DFT (PBEsol) run on TlAlPo2 (I4/mcm) finished: cell volume V (Z = 4) = 505.0 Å³
hybrid DFT (HSE06) run on KNaS2O7 (C2) finished: cell volume V (22 atoms) = 380.8 Å³
PET-MAD-S 1.6 (machine-learned potential) run on Br1 Cl3 Cs1 Li2 Rb1 (Cm, no. 8) finished: cell volume V = 473.1 Å³, number of atoms in the cell = 16
Stillinger-Weber (force field) run on S1 Se1 Zn2 (P4̄m2, no. 115) finished: cell volume V = 85.96 Å³, number of formula units Z = 1
r2SCAN+U+rVV10 run on I4 In1 Mn1 Tl1 (P2₁/m, no. 11) finished: cell volume V (14 atoms) = 552.9 Å³, volume per atom = 39.49 Å³
PBE+D3(BJ) run on Cl2 Cu2 P2 Sn1 (Fmm2, no. 42) finished: cell volume V = 576.3 Å³, number of atoms in the cell = 28
N12 run on Ge1 P1 V1 (P4/nmm, no. 129) finished: cell volume V (Z = 2) = 80.28 Å³
r2SCAN+rVV10 run on Br2 In1 Na1 S1 (C2/c, no. 15) finished: cell volume V = 1164 Å³, number of atoms in the cell = 40
optB86b-vdW run on calcium metaphosphate (C2/m, no. 12) finished: cell volume V (Z = 2) = 236.8 Å³
PET-OMat-S (machine-learned potential) run on Ag1 Al1 Co1 (I4mm, no. 107) finished: cell volume V (Z = 2) = 83.89 Å³
DFT (r2SCAN) run on Ca1 Mg3 O4 (Pm3̄m, no. 221) finished: cell volume V (Z = 1) = 85.13 Å³
DFT (r2SCAN) run on Ag2 Cl9 Cs3 Ge2 (Cm, no. 8) finished: cell volume V = 971.5 Å³, number of atoms in the cell = 32